Calculated properties

With SevenNet-0 (machine-learned potential), we obtain for MgLiCuSiSTe3 (space group P1) a unit cell volume of 212.7 Å³ and a number of formula units Z of 1.